Q: What does HSE12 give for YAu$_2$In$_2$ (I4/mmm, tetragonal)?
A: The DOS within ~0.2 eV of E$_F$ is 0.377 states/eV per atom.

Task: estimate the r2SCAN+U result for Ba$_2$CdNpO$_6$ (P2$_1$/c, monoclinic).
Answer: formation energy relative to the convex hull 0.0 meV/atom and mass per unit volume 7.52 g/cm^3

Task: estimate the DFT (r2SCAN) result for Ge$_3$SiO$_8$ (C2/m, monoclinic).
Answer: mass per unit volume 5.81 g/cm^3, formation energy with respect to competing phases 50 meV/atom and E$_{coh}$ 5.32 eV/atom

Q: What does DFT (r2SCAN) give for Cu2AuZn (P4/mmm)?
A: The interband contribution to ε$_2$ at 3 eV is 11 and the interband contribution to ε$_2$ at 5 eV is 4.9.